Simulation summary

When Ca2LaTaO6 [R-3] is calculated with SOGGA, the cell volume V (hexagonal axes) is 426.1 Å³ and the number of formula units Z is 3.